MgZnO2 (Pmc21); r²SCAN; CV,m at 50 K: 10.0 J/(mol K); CV,m at 100 K: 28.4 J/(mol K); CV,m at 200 K: 58.8 J/(mol K); CV,m at 298 K: 76.0 J/(mol K); CV,m at 600 K: 92.8 J/(mol K); CV,m at 1000 K: 97.2 J/(mol K)